Calculated properties

Fr$_3$KF$_4$ (No. 65) by r2SCAN → nearest neighbours (K–F) 2.79 Å, nearest neighbours (Fr–F) 2.99 Å
MoSeS (molybdenum sulfide selenide) (No. 164), Tm$_{Mo}$ center by r²SCAN+rVV10 with HSE06 band edges (remark: further charges may be stable; 4f levels left out) → transition level above valence band (0/-1) 0.25 eV, transition level below conduction band (0/-1) 1.01 eV
ScNiGa$_5$(113) (No. 123), NM calculation by r2SCAN → work function 4.20 eV
full-Heusler Mn$_2$TiSi by PBEsol, at 300 K with vibrations → volume at 300 K with vibrations by PBEsol 11.76 Å³ per atom
Ta$_{10}$Ga$_6$C(0001) (No. 162), a half layer of Ta termination above Ta$_3$Ga$_3$ by r2SCAN → outer atoms move out from slab middle (Ta) -0.04 Å
VFeP (No. 62) by r2SCAN (remark: With all its spins parallel, the crystal lies 7.0 meV per spin above this order in r2SCAN, which is far less than in the model. So its spins don't follow the model, and none of these values can be relied on) → Neel temperature 183 K, mean field temperature 238 K, Curie Weiss temperature -281 K, magnon bandwidth 215 meV, fastest magnon speed 100 km/s, slowest magnon speed 55 km/s
Ca4Mg2Zn3 (C2/m) by r2SCAN → plasma frequency 4.04 eV, rms Fermi velocity 5.00 ×10⁵ m/s, resistivity times mean free path 17.4 ×10⁻¹⁶ Ω m², lowest plasma frequency 3.51 eV, highest plasma frequency 4.47 eV, resistivity times mean free path along best axis 14.8 ×10⁻¹⁶ Ω m²
Al4Te4BrClI2 (P1) by HSE06+D3(BJ) → lowest optical phonon at the zone centre (negative if imaginary) 22.81 cm⁻¹
B2 LuHg by r2SCAN → bulk modulus 82 GPa
NaLa$_2$AgSe$_4$ (No. 10) by r²SCAN+rVV10 shifted to the HSE06 gap → refractive index at 589 nm (perpendicular to the bc plane) 2.67, refractive index at 589 nm (along c) 2.82, refractive index at 589 nm (along b) 2.83
Rh$_8$Pt$_2$Sn (No. 12) by r2SCAN → resistivity times mean free path along worst axis 12.5 ×10⁻¹⁶ Ω m²
VIrPd2 (Ama2) by r2SCAN → mean Bader basin volume (V) 9.3 Å³, mean Bader basin volume (Ir) 17.1 Å³, mean Bader basin volume (Pd) 15.1 Å³
Ba$_4$As$_2$O(001) (I4/mmm)/GaF$_3$(10$\bar{1}$4) (R$\bar{3}$c) junction by r²SCAN+rVV10 → work of separation 0.612 J/m², shortest distance across 2.60 Å, interface dipole -2.32 eV
SrS(100) (Fm$\bar{3}$m)/Sr$_3$P$_4$(010) (Fdd2) junction by r²SCAN+rVV10 → work of separation 0.48 J/m², shortest distance across 3.01 Å, interface dipole -0.05 eV
SrCu$_2$GeSe$_4$ (No. 154), with the lattice vectors of SrCu$_2$GeS$_4$ by r2SCAN → median energy of the optical transitions 4.801 eV
C$_{28}$H$_{20}$Cl$_2$F$_{10}$P$_2$Pt (No. 2) by r²SCAN+rVV10 → energy above hull 263 meV/atom, cohesive energy 4.97 eV/atom, density 2.13 g/cm³, formation energy with spin-orbit coupling -0.407 eV/atom
Y$_4$AuS$_3$ (No. 65) by r2SCAN → states at the Fermi level 0.58 per eV per atom
CaSi(BO$_3$)$_2$(10$\bar{1}$4) (No. 148) by r2SCAN → surface ionization energy 6.97 eV
Pb4LuSb3O13 (R3m) by r2SCAN → mean Bader charge (Pb) 1.39 e, mean Bader charge (Lu) 2.24 e, mean Bader charge (Sb) 3.09 e, mean Bader charge (O) -1.31 e
ordered Hf$_{1.5}$Ti$_{0.5}$N (No. 38) by r2SCAN → calculated band gap 0.00 eV
CaIn2P2 (P63/mmc), Si on P's site by r²SCAN with HSE06 band edges → transition level above valence band (0/-1) 0.01 eV, transition level below conduction band (0/-1) 1.11 eV
Tl$_3$Sr$_2$BiO$_8$ (No. 160) by r²SCAN shifted to the HSE06 gap → calculated onset above band gap 0.09 eV, onset of direct absorption at 10 per μm 2.98 eV, direct absorption at 589 nm 0.00 per μm, efficiency of an ideal solar cell 0.5 μm thick by direct absorption 12.7 %
Y$_5$Ru$_2$Rh (No. 140) by r2SCAN → unscreened plasma energy of free electrons 1.93 eV, least unscreened plasma energy over polarisations 1.86 eV, lowest plasmon 10.56 eV, sunlight absorbed by an opaque piece 42 %, daylight through a 10 nm film 21 %, width of hyperbolic range 0.00 eV
Ta$_2$NiS$_5$ (tantalum nickel sulfide) (No. 63), mobile electrons by r²SCAN + SOC (remark: The undoped crystal's own electrons and holes change the coefficient by 10 μV/K or more up to 10²⁰ per cm³ at 300 K, up to 10²⁰ at 600 K and up to 10²¹ at 900 K, and the second set's often at heavier doping and lower temperature too. Those values hang on the gap, and on giving electrons and holes the same relaxation time. r2SCAN usually makes a gap too narrow. HSE06 gives these bands a gap of 0.46 eV) → highest power factor over relaxation time (300 K) 13 ×10¹⁰ W/(m K² s), highest power factor over relaxation time (600 K) 18 ×10¹⁰ W/(m K² s), highest power factor over relaxation time (900 K) 28 ×10¹⁰ W/(m K² s)